Simulation summary

Formula, Symmetry, Case, Theory, Average volume per atom [Å³/atom]
ScHf₃C₂Te₂, #187, -, PET-MAD-S 1.6 (machine-learned potential), 17.6
NOClF₄, #108, at 0.5 GPa, PET-MAD-S 1.6+D3(BJ) (machine-learned potential), 13.5
Ca₂NiZn₃Ge₄, #115, -, r2SCAN, 18.3
ZrPd₁₅In₄, #123, -, r2SCAN, 16.0